LiCu3Ge2O6 [R-3c] by DFT-HSE06 => theoretical band gap 2.51 eV
orthorhombic ZrSi<sub>2</sub> (010)/tetragonal TlInTe<sub>2</sub> (110) interface, fit 2 by r²SCAN+rVV10 => d<sub>min</sub> (film–substrate) 2.86 Å
monoclinic SiP [C2/m, no. 12] by r²SCAN+rVV10 => energy per unit area required to peel a layer from the bulk 16.2 meV/Å², E<sub>exfoliation</sub> 49 meV atom⁻¹, monolayer E<sub>vac</sub> − E<sub>VBM</sub> 6.06 eV, monolayer electron affinity 3.91 eV
trigonal SnSb<sub>4</sub>Te<sub>7</sub> [P-3m1, no. 164] by DFT-r2SCAN (remark: doubtful: the gap is so narrow that the bands may be inverted) => orientationally averaged effective hole mass (harmonic average) 0.072 m_e
hexagonal La<sub>2</sub>O<sub>3</sub>, substitutional Hf on the La site adjacent to a La-site vacancy (Hf<sub>La</sub>–V<sub>La</sub>) by DFT-HSE06 => metastable acceptor ionization energy (0/−) 2.27 eV, metastable acceptor level (0/−) below E<sub>c</sub> 3.03 eV, metastable double acceptor level (−/2−) above E<sub>v</sub> 1.08 eV, metastable double acceptor level (−/2−) below E<sub>c</sub> 4.23 eV
Ba8Sr7RuO2(O2)15 [P1], (11-1) surface by DFT-r2SCAN => surface energy σ 0.38 J/m²
Pb3HgTe4 [P4/mmm] by PET-MAD-S 1.6 (machine-learned potential) => bulk modulus B 39 GPa
ScHfMn4 [F-43m] by DFT-r2SCAN => Mn-site μ<sub>spin</sub> magnitude (incl. SOC) 3.07 Bohr magnetons
Na<sub>2</sub>MgSi<sub>5</sub>O<sub>12</sub> clinopyroxene, H in an interstitial position (H<sub>i</sub>), in the growth that favours it most by r²SCAN with HSE06 band edges => defect formation energy at mid-gap 1.30 eV
monoclinic Al<sub>4</sub>SnSe<sub>7</sub> [Pc, no. 7], substitutional F on the Se site (F<sub>Se</sub>), site 2a at 0.37 0.42 0.69, in the growth that favours it most by r²SCAN+rVV10 with HSE06 band edges (remark: further charges may be stable) => formation energy (charge +1, Fermi level at VBM) -0.21 eV, formation energy (charge -1, Fermi level at VBM) 4.34 eV
triclinic C<sub>18</sub>H<sub>18</sub>ClNOS [P-1, no. 2] by r²SCAN+rVV10 => hole mass along an axis tilted 20° from [110] 11 m_e, hole mass 17° off the ab-plane normal 18 m_e
orthorhombic ordered BaIn<sub>0.5</sub>Ga<sub>1.5</sub> [Fmmm, no. 69] by DFT-r2SCAN => V<sub>zz</sub> at the In nucleus 3.79 ×10²¹ V/m², asymmetry parameter of the electric field gradient at In 0.03, absolute value of eQV_zz/h at the indium nucleus 70.7 MHz, In NQR frequency ν<sub>NQR</sub> (highest line) 11.8 MHz
tetragonal La<sub>2</sub>PdPtGe<sub>2</sub>N<sub>2</sub> [P-4m2, no. 115], -0.8% uniaxial strain along [110] by DFT-r2SCAN => cell volume per atom 17.6 Å³/atom
cubic Mg<sub>3</sub>P<sub>2</sub> (100)/tetragonal AgGaSe<sub>2</sub> (101) interface by r²SCAN+rVV10 => interface separation energy 0.92 J/m², d<sub>min</sub> (film–substrate) 2.24 Å, interfacial dipole shift -0.48 eV
Tl2HgSiSe4 [I-42m], +1.5% biaxial strain in the (100) plane by DFT-HSE06 => lowest zone-center optical phonon frequency (negative if imaginary) 11.54 cm⁻¹
rhombohedral SrPdBi<sub>2</sub>O<sub>6</sub> [R3, no. 146] by vdW-DF2 => formation enthalpy -1.55 eV per atom